First-principles data

SrCrO$_2$ (P4/mmm) by r2SCAN+rVV10 => D$_{calc}$ 5.33 g/cm^3, cohesion energy 5.43 eV per atom
La2InAs (Cmcm) by r2SCAN meta-GGA => D$_{calc}$ 6.11 g/cm^3, formation energy with respect to competing phases 32 meV atom⁻¹, cohesion energy 4.49 eV per atom, DOS at the Fermi level 0.68 per eV per atom
CaPd$_2$H$_2$ (P$\bar{3}$m1) by r2SCAN meta-GGA => D$_{calc}$ 6.77 g/cm^3, formation energy with respect to competing phases 309 meV atom⁻¹, cohesion energy 3.25 eV per atom, DOS at the Fermi level 0.20 per eV per atom
Ni2GaOF5 (Pca21) by r2SCAN+U => D$_{calc}$ 5.14 g/cm^3, formation energy with respect to competing phases 17 meV atom⁻¹
Ba$_4$CaPtIn$_2$ (Fmmm) by r2SCAN meta-GGA => D$_{calc}$ 5.24 g/cm^3, formation energy with respect to competing phases 56 meV atom⁻¹, cohesion energy 3.12 eV per atom, DOS at the Fermi level 0.59 per eV per atom
NaAgPdBr$_6$ (R3) by r2SCAN+rVV10 => D$_{calc}$ 5.02 g/cm^3, formation energy with respect to competing phases 3 meV atom⁻¹, cohesion energy 2.61 eV per atom
RuTaAl2 (I4/mmm) by DFT (PBEsol) => D$_{calc}$ 9.267 g/cm^3, average nearest-neighbor distance 2.742 Å, a-axis lattice constant 3.877 Å, lattice parameter c 8.010 Å, average nearest-neighbor distance at the 12-coordinate Ru site 2.772 Å
K3CrAs2 (Ibam) by r2SCAN meta-GGA => D$_{calc}$ 2.80 g/cm^3, cohesion energy 2.43 eV per atom, DOS at the Fermi level 0.30 per eV per atom
Ir4TeS5 (P21212) by r2SCAN+D4 => D$_{calc}$ 10.45 g/cm^3, formation energy with respect to competing phases 116 meV atom⁻¹
NiCuZn (Imm2) by DFT (PBEsol) => D$_{calc}$ 9.05 g/cm^3, DOS at the Fermi level 0.40 per eV per atom
NiRh$_2$S$_4$ (Fd$\bar{3}$m) by r2SCAN meta-GGA => D$_{calc}$ 5.78 g/cm^3, formation energy with respect to competing phases -4 meV atom⁻¹, cohesion energy 4.50 eV per atom, DOS at the Fermi level 0.55 per eV per atom
CsK$_2$Cu$_2$Cl$_7$ (Cmcm) by r2SCAN+rVV10 => D$_{calc}$ 3.21 g/cm^3, formation energy with respect to competing phases 15 meV atom⁻¹, cohesion energy 3.25 eV per atom, DOS at the Fermi level 0.12 per eV per atom
CsTl$_2$F$_3$ (I4/mmm) by r2SCAN+rVV10 => D$_{calc}$ 7.24 g/cm^3, formation energy with respect to competing phases 58 meV atom⁻¹, cohesion energy 3.53 eV per atom
Hg$_3$AsF$_6$ (Immm) by rev-vdW-DF2 => D$_{calc}$ 5.24 g/cm^3, formation energy with respect to competing phases 36 meV atom⁻¹, DOS at the Fermi level 0.05 per eV per atom
La$_2$Au$_7$Sb$_3$ (R32), spin-restricted by r2SCAN meta-GGA => D$_{calc}$ 11.99 g/cm^3, cohesion energy 3.83 eV per atom, DOS at the Fermi level 0.263 per eV per atom
Zr$_3$Ti$_2$Sn$_3$C (P6$_3$/mcm) by r2SCAN meta-GGA => D$_{calc}$ 7.25 g/cm^3, formation energy with respect to competing phases -21 meV atom⁻¹, cohesion energy 5.61 eV per atom, DOS at the Fermi level 0.64 per eV per atom
K$_2$NiAs$_2$ (Cmcm), spin-restricted by r2SCAN meta-GGA => D$_{calc}$ 3.47 g/cm^3, cohesion energy 2.79 eV per atom, DOS at the Fermi level 0.62 per eV per atom
AgF$_3$ (C2/c), spin-restricted by r2SCAN meta-GGA => D$_{calc}$ 4.79 g/cm^3, cohesion energy 2.53 eV per atom
CsAlF$_4$ (P4/mmm) by r2SCAN meta-GGA => D$_{calc}$ 4.36 g/cm^3, formation energy with respect to competing phases 10 meV atom⁻¹, cohesion energy 4.94 eV per atom
ordered W$_{0.8}$Mo$_{0.2}$ (I4/m) by r2SCAN meta-GGA => D$_{calc}$ 17.42 g/cm^3, formation energy with respect to competing phases 2 meV atom⁻¹, cohesion energy 7.50 eV per atom, DOS at the Fermi level 0.41 per eV per atom
Ca$_3$Zn$_6$Ga$_5$ (Immm) by r2SCAN meta-GGA => D$_{calc}$ 5.54 g/cm^3, formation energy with respect to competing phases 31 meV atom⁻¹, cohesion energy 2.47 eV per atom, DOS at the Fermi level 0.29 per eV per atom
V$_3$Pt (P4/mmm) by r2SCAN meta-GGA => D$_{calc}$ 10.43 g/cm^3, cohesion energy 5.26 eV per atom
Co$_4$O(PO$_4$)$_2$Cl (Pmn2$_1$) by r2SCAN+U => D$_{calc}$ 3.66 g/cm^3, formation energy with respect to competing phases 91 meV atom⁻¹
K$_2$CuAs (Cmcm) by r2SCAN+rVV10 => D$_{calc}$ 3.32 g/cm^3, formation energy with respect to competing phases -27 meV atom⁻¹, cohesion energy 2.70 eV per atom
Pt$_3$Si (Pnma) by r2SCAN meta-GGA => D$_{calc}$ 17.16 g/cm^3, cohesion energy 5.96 eV per atom, DOS at the Fermi level 0.23 per eV per atom [observed: density 17.19 g/cm³ (β, CFe3 type)]
BaRuO$_4$ (I4$_1$/a) by r2SCAN+rVV10 => D$_{calc}$ 5.11 g/cm^3, formation energy with respect to competing phases 30 meV atom⁻¹, cohesion energy 5.22 eV per atom
Ca$_3$Sb$_2$ (P$\bar{3}$m1) by DFT (PBEsol) => D$_{calc}$ 3.775 g/cm^3, average nearest-neighbor distance 3.148 Å, a-axis lattice constant 5.228 Å, lattice parameter c 6.759 Å, mean first-shell distance ⟨R⟩ for the Ca site 3.348 Å
Ca$_2$MgTeO$_6$ (R$\bar{3}$) by r2SCAN meta-GGA => D$_{calc}$ 4.65 g/cm^3, formation energy with respect to competing phases 21 meV atom⁻¹, cohesion energy 5.05 eV per atom
CaBeO$_2$ (I$\bar{4}$2d) by r2SCAN meta-GGA => D$_{calc}$ 3.33 g/cm^3, formation energy with respect to competing phases 186 meV atom⁻¹, cohesion energy 5.80 eV per atom
K$_4$Na$_2$O (I4/mmm) by r2SCAN+rVV10 => D$_{calc}$ 1.19 g/cm^3, formation energy with respect to competing phases 121 meV atom⁻¹, cohesion energy 1.73 eV per atom, DOS at the Fermi level 0.34 per eV per atom
Lu3BC3 (Cmcm) by r2SCAN+rVV10 => D$_{calc}$ 9.92 g/cm^3, formation energy with respect to competing phases -40 meV atom⁻¹, cohesion energy 6.84 eV per atom, DOS at the Fermi level 0.11 per eV per atom
LiBe(SO$_4$)F (Cc) by r2SCAN meta-GGA => D$_{calc}$ 2.35 g/cm^3, formation energy with respect to competing phases 15 meV atom⁻¹, cohesion energy 4.85 eV per atom